Simulation summary

Task: estimate the r2SCAN + spin-orbit coupling result for rhombohedral Co3Se8 in R-3, #148.
Answer: spin magnetization 0.06 T

Q: What does r2SCAN + spin-orbit coupling give for trigonal NbW3Fe8 in P3m1, #156?
A: The spin magnetization is 1.52 T.

Task: estimate the r2SCAN + spin-orbit coupling result for triclinic MnZrV2O6 in P1, #1.
Answer: spin magnetization 0.11 T

Task: estimate the r2SCAN + spin-orbit coupling result for tetragonal TaCrPt6 in P4/mmm, #123.
Answer: spin magnetization 0.35 T